{"compound": "Mg8AgZn2", "space_group": "Immm", "method": "r2SCAN", "width of the photon-energy range with hyperbolic dispersion [eV]": 0.00, "average interband dielectric loss factor ε″ over the 800–2500 nm band": 47}
{"compound": "strontium lanthanum phosphide (SrLa2P)", "space_group": "R3m", "method": "r²SCAN+rVV10", "width of the photon-energy range with hyperbolic dispersion [eV]": 0.00, "average interband dielectric loss factor ε″ over the 800–2500 nm band": 26}
{"compound": "Sr3AgAl3 intermetallic", "space_group": "C2/m", "method": "r2SCAN", "width of the photon-energy range with hyperbolic dispersion [eV]": 0.00, "average interband dielectric loss factor ε″ over the 800–2500 nm band": 28}
{"compound": "BaPdIn2Sn intermetallic", "space_group": "I4mm", "method": "r2SCAN", "width of the photon-energy range with hyperbolic dispersion [eV]": 0.00, "average interband dielectric loss factor ε″ over the 800–2500 nm band": 19}
{"compound": "scandium copper sulfide (Sc4CuS2)", "space_group": "Cmcm", "method": "r2SCAN", "width of the photon-energy range with hyperbolic dispersion [eV]": 0.00, "average interband dielectric loss factor ε″ over the 800–2500 nm band": 29}
{"compound": "SrCuAg", "space_group": "I-4m2", "method": "r2SCAN", "width of the photon-energy range with hyperbolic dispersion [eV]": 0.00, "average interband dielectric loss factor ε″ over the 800–2500 nm band": 24}
{"compound": "PdAu2Sn4 intermetallic", "space_group": "R-3m", "method": "r2SCAN", "width of the photon-energy range with hyperbolic dispersion [eV]": 0.00, "average interband dielectric loss factor ε″ over the 800–2500 nm band": 47}
{"compound": "Ni9RuGa2 intermetallic", "space_group": "P4/mmm", "method": "r2SCAN", "width of the photon-energy range with hyperbolic dispersion [eV]": 0.00, "average interband dielectric loss factor ε″ over the 800–2500 nm band": 54}
{"compound": "lanthanum palladium tin germanide (La3PdSn3Ge2)", "space_group": "P-62m", "method": "r2SCAN", "width of the photon-energy range with hyperbolic dispersion [eV]": 0.00, "average interband dielectric loss factor ε″ over the 800–2500 nm band": 37}
{"compound": "CaIr3Sn2", "space_group": "P6/mmm", "method": "r2SCAN", "width of the photon-energy range with hyperbolic dispersion [eV]": 0.00, "average interband dielectric loss factor ε″ over the 800–2500 nm band": 28}
{"compound": "WCrRh6 intermetallic", "space_group": "P4/mmm", "method": "r2SCAN", "width of the photon-energy range with hyperbolic dispersion [eV]": 0.00, "average interband dielectric loss factor ε″ over the 800–2500 nm band": 58}
{"compound": "SrAg3In4", "space_group": "P4/mmm", "method": "r2SCAN", "width of the photon-energy range with hyperbolic dispersion [eV]": 0.00, "average interband dielectric loss factor ε″ over the 800–2500 nm band": 40}
{"compound": "Ru3Zn intermetallic", "space_group": "P-6m2", "method": "r2SCAN", "width of the photon-energy range with hyperbolic dispersion [eV]": 0.15, "average interband dielectric loss factor ε″ over the 800–2500 nm band": 61}
{"compound": "MgRhSn3 intermetallic", "space_group": "C2/m", "method": "r2SCAN", "width of the photon-energy range with hyperbolic dispersion [eV]": 0.00, "average interband dielectric loss factor ε″ over the 800–2500 nm band": 45}
{"compound": "Sr3Mg2In9 intermetallic", "space_group": "Immm", "method": "r2SCAN", "width of the photon-energy range with hyperbolic dispersion [eV]": 0.00, "average interband dielectric loss factor ε″ over the 800–2500 nm band": 33}
{"compound": "CaAg2GaAl intermetallic", "space_group": "Imm2", "method": "r2SCAN", "width of the photon-energy range with hyperbolic dispersion [eV]": 0.00, "average interband dielectric loss factor ε″ over the 800–2500 nm band": 23}